Computed values

According to HSE06, the (103) surface of AgCuCdSiTe4 (I-4) (ending in Te over Si, from the bulk band edges) has a surface electron affinity of 4.14 eV.